Calculated properties

AgPdTe<sub>4</sub> (P2/m) was studied in r2SCAN+rVV10, where its reflectance at 450 nm equals 73 %, its reflectance at 550 nm equals 73 %, its reflectance at 633 nm equals 74 % and its reflectance at 650 nm equals 74 %. Mg<sub>5</sub>AgSn<sub>4</sub> (P4/mmm) was studied in r2SCAN, where its V/N equals 22.4 Å³/atom. a-SiC<sub>0.442</sub>N<sub>0.481</sub> (density 2.590 g/cm³) was studied in r2SCAN+rVV10 (remark: a learned potential made the glass; this method failed its lab check; its conductivities tend to be low), where its κ<sub>AF</sub>(600 K) equals 1.36 W m⁻¹ K⁻¹. Within r2SCAN, ordered ScMg<sub>0.2</sub>Zn<sub>0.8</sub> (P4/mmm) is found to have an EFG V<sub>zz</sub> (Mg) of -0.14 ×10²¹ V/m², a Mg quadrupolar asymmetry parameter η<sub>Q</sub> of 0.00, a size of the Mg NMR quadrupolar coupling C<sub>Q</sub> of 0.673 MHz and a maximum magnesium nuclear quadrupole resonance (NQR) frequency of 0.202 MHz. Nb<sub>2</sub>CuGe (P4/mmm) was studied in N12, where its wavenumber of the lowest-lying optical phonon at the Brillouin zone centre (negative if imaginary) equals 122.2 cm-1. Within PBEsol, ordered Ti<sub>2</sub>Ge<sub>0.5</sub>Si<sub>0.5</sub>C (P-6m2) is found to have a wavenumber of the lowest-lying optical phonon at the Brillouin zone centre (negative if imaginary) of 113.2 cm-1, a ρ<sub>ab</sub> (phonon-limited, 300 K) of 14.31 μΩ-cm, a ρ<sub>ph</sub>(300 K) along c of 26.27 μΩ-cm, a λ<sub>e</sub>-ph of 0.274 and an electronic mean free path at T = 300 K of 8.945 nm. Within r2SCAN, Y<sub>2</sub>InSi (Amm2) is found to have a V/N of 25.0 Å³/atom. CoCuSn<sub>4</sub> (P4/mmm) was studied in r2SCAN, where its ρ × λ (worst axis) equals 21.2 ×10⁻¹⁶ Ω m². C<sub>17</sub>H<sub>18</sub>N<sub>2</sub>OS (P-1) was studied in r2SCAN+rVV10, where its energy separation ΔE to the next valence band equals 0.13 eV. Within r2SCAN, spinel Cu<sub>2</sub>GeO<sub>4</sub> (I4<sub>1</sub>/amd) is found to have an average phonon frequency of the Cu atoms of 214 cm-1, an average phonon frequency of the Ge atoms of 288 cm-1 and an average phonon frequency of the O atoms of 464 cm-1. Within HSE06, CsZnInBr<sub>2</sub>Cl<sub>4</sub> (C2) is found to have a calculated electronic band gap of 4.61 eV. Hf<sub>5</sub>N<sub>4</sub> (I4/m) was studied in HSE06, intrinsic part, bands filled at 300 K, where its σ<sub>SH</sub> (HSE06) equals -487 ħ/e S/cm and its unconventional spin Hall conductivity (HSE06, spin polarisation along the spin flow) equals 219 ħ/e S/cm.